DFT results

Mg2In2S2Se3 [P-3m1] was studied in rVV10, where its lowest ω_opt(Γ) (< 0 if imaginary) equals 22.92 cm-1.
Within r2SCAN+U, Cs2RbV3F12 [P-1] is found to have a C45 of 3.9 GPa, a C46 of -0.1 GPa and a C56 of 1.7 GPa.
Within MS0, CaIn2O4 (calcium indate) [Fd-3m] is found to have an atomic volume of 14 Å3/atom.
TiSnS2 [P3m1] was studied in HSE, where its calculated band gap equals 0.0 eV.
Within r²SCAN, VAu2 [Immm] is found to have a one-dimensional r.m.s. amplitude of vibration of vanadium atoms at 298 K of 0.080 Å and a one-dimensional r.m.s. amplitude of vibration of gold atoms at 298 K of 0.082 Å.
InSb2Se3 [P-3m1] was studied in r2SCAN+rVV10, where its solar absorptance at zero transmittance equals 55 %, its VLT (10 nm film) equals 28 %, its hyperbolic spectral bandwidth Δ(ħω) equals 0.00 eV and its avg. Im ε_inter for λ from 800 to 2500 nm equals 6.5.
Within r2SCAN+rVV10, C14H14Cl2Sn [C2/c] is found to have a Sn 5s PDOS per atom integrated over occupied states of 1.2, a normalized first moment of the occupied Sn 5s projected density of states about the VBM of -7.30 eV, a Sn 5p PDOS per atom integrated over occupied states of 1.6, a C 2p PDOS per atom integrated over occupied states of 3.1, a H 1s PDOS per atom integrated over occupied states of 0.7 and a normalized first moment of the occupied H 1s projected density of states about the VBM of -5.59 eV.
Y6SbP4 [Cmcm] was studied in r²SCAN, where its shortest Y–P bond length equals 2.71 Å and its shortest Y–Sb bond length equals 3.06 Å.
Within MACE-MPA-0 (machine-learned potential), InGaGe2O7 [Imma] is found to have an enthalpy of formation of -1.7 eV per atom.
Within r2SCAN with HSE06 band edges, the point defect V_Cu in CaCuSF [P4/nmm] (in the growth that favours it most) is found to have an E_f(q = 0, E_F = E_VBM) of 0.86 eV and an E_f(q = -1, E_F = E_VBM) of 0.97 eV.
ScZrPdCu [F-43m] was studied in r²SCAN, where its Sc 3d partial density of states at the Fermi level per eV per Sc atom equals 0.82, its Zr 4d partial density of states at the Fermi level per eV per Zr atom equals 1.45, its Pd 4d partial density of states at the Fermi level per eV per Pd atom equals 0.23 and its Cu 3d partial density of states at the Fermi level per eV per Cu atom equals 0.13.
Within r2SCAN+U, KTl2CeBr6 [P2_1/c] is found to have a principal EFG component V_zz at the K site of 0.71 ×10²¹ V/m², a potassium electric field gradient (EFG) asymmetry parameter of 0.66, an unsigned quadrupole coupling constant (QCC) of K of 1.04 MHz, a highest zero-field quadrupole resonance frequency of the K nuclei of 0.556 MHz, a principal EFG component V_zz at the Tl site of 5.68 ×10²¹ V/m² and a thallium electric field gradient (EFG) asymmetry parameter of 0.38.
TaCo2Cu [P4/mmm] was studied in r²SCAN, where its wavelength of the reflectance dip equals 520 nm and its dip reflectance equals 60 %.
Cs2LiEuBr6 [Fm-3m] was studied in r2SCAN+rVV10, where its K_0 equals 22 GPa.
In2Se2S [C2/m] was studied in r2SCAN+rVV10, where its distance to the convex hull equals 45 meV/atom, its cohesive energy of the solid equals 3.42 eV per atom and its ρ_calc equals 5.14 g cm⁻³.
Within r²SCAN, Mg2Zr5O12 [P-1] is found to have a C45 of -15.2 GPa, a C46 of -8.1 GPa and a C56 of -3.3 GPa.
Within r²SCAN, ordered GaP0.4As0.4Sb0.2 [R3m] is found to have a lowest ω_opt(Γ) (< 0 if imaginary) of 41.70 cm-1.
FeAlO(PO4) [P2_1/c] was studied in r2SCAN+U, where its shortest P–O bond length equals 1.53 Å, its shortest Al–O bond length equals 1.74 Å and its shortest Fe–O bond length equals 2.02 Å.
Co5Ti6 [Immm] (on the lattice of Co5Al6) was studied in r²SCAN, where its electronic density of states near the Fermi level (within about 0.4 eV) equals 1.038 states/eV per atom, its polycrystalline shear modulus in the Voigt-Reuss-Hill approximation equals 54.47 GPa, its E_VRH equals 152.5 GPa, its Poisson's ratio (Voigt–Reuss–Hill average) equals 0.400, its aggregate compressional wave velocity V_P equals 6.705 km/s and its aggregate shear-wave velocity V_S equals 2.743 km/s.
Tl2SnVF6 [Pmmn] was studied in r2SCAN+SOC, where its V orbital moment for magnetization along the c axis equals -0.033 μB and its orbital magnetic moment of vanadium with spins along the a axis equals -0.030 μB.
RuPdZnAl [F-43m] was studied in r²SCAN, where its optical absorption per unit volume of a small spherical particle in water between 400 and 700 nm equals 19 μm²/μm³ and its optical absorption per unit volume of a small spherical particle in water between 700 and 1350 nm equals 7.0 μm²/μm³.
P2Te2O9 [Cc] was studied in r²SCAN (remark: signs depend on the cell's orientation), where its piezoelectric stress constant (e11) equals 0.05 C/m², its piezoelectric stress constant (e12) equals 0.25 C/m², its piezoelectric stress constant (e13) equals 0.28 C/m², its piezoelectric stress constant (e15) equals 0.03 C/m², its piezoelectric stress constant (e24) equals -0.09 C/m² and its piezoelectric stress constant (e26) equals -0.10 C/m².
Within r²SCAN, trirutile cobalt tantalate is found to have a K_0 of 207 GPa.
Within r²SCAN, B4C (boron carbide) [Cm] is found to have a K_0 of 246 GPa. Measurements on B4C (R-3m) find a bulk modulus of 240 GPa (ceramic, 298 K, sample density 2514 kg/m3, ultrasonic).
Within r²SCAN, FeRuAl2 [P4/mmm] is found to have a ρ_calc of 6.70 g cm⁻³, a cohesive energy of the solid of 5.00 eV per atom and a DOS at E_F of 0.412 per eV per atom.
Within r²SCAN, Hf3N2 [Immm] is found to have a calculated band gap of 0.0 eV.
Within GGA-PBEsol, the point defect C_i⁰ in WPtAl [I-4m2] (24-atom cell) is found to have an electronic density of states near the Fermi level (within about 0.4 eV) of 0.518 states/eV per atom.
Within r²SCAN, La2NbRh4As3 [P-4m2] is found to have a C11 of 226 GPa, a C12 of 94.9 GPa, a C13 of 119 GPa, a C33 of 214 GPa, a C44 of 56.1 GPa and a C66 of 72.9 GPa.
LaHfC [Pmmn] was studied in GGA-PBEsol, where its aggregate compressional wave velocity V_P equals 3.152 km/s, its aggregate shear-wave velocity V_S equals 1.837 km/s and its θ_D from the mean sound velocity equals 220.4 K.
SrYAuTe2Se [Cmcm] was studied in r2SCAN+rVV10 (remark: has imaginary modes; without LO-TO splitting), where its highest optical phonon frequency at Γ equals 173 cm-1.
Within GGA-PBEsol, BaSr3Ca2S6 [Cm] is found to have a directional harmonic mean hole mass ⟨1/m_h*⟩⁻¹ of 0.504 m_e, a polycrystalline shear modulus in the Voigt-Reuss-Hill approximation of 33.93 GPa, an E_VRH of 84.17 GPa, an ω_max(Γ) of the simulation cell of 285.1 cm-1, an energy relative to the composition-weighted average of Ba2CaS3 and Sr2CaS3 in their P-3m1 forms of 6.969 meV/atom and a Poisson's ratio (Voigt–Reuss–Hill average) of 0.240.
ordered Si0.5Ge0.375Sn0.125 [Amm2] (at 1 GPa) was studied in HSE, where its a-axis lattice constant equals 3.982 Å, its lattice constant b equals 7.991 Å, its c lattice constant equals 11.29 Å, its ρ_calc equals 4.150 g cm⁻³, its mean NN distance equals 2.416 Å and its distance from tin to the closest atom in its first coordination shell equals 2.526 Å.